Calculated properties

At the DFT-r2SCAN level, Y$_8$CN$_3$ (R$\bar{3}$m) shows a relative mass increase Δm/m$_0$ for the first Cu uptake step of 24.9 %.